Computed values

According to r2SCAN meta-GGA, PdInBi (P63mc) has a cell volume of 146.7 Å³, a number of atoms in the cell of 6 and a volume per atom of 24.44 Å³.

At the SevenNet-0 (machine-learned potential) level, TaTi2C3 (P-3m1) shows a unit cell volume (6 atoms) of 63.36 Å³.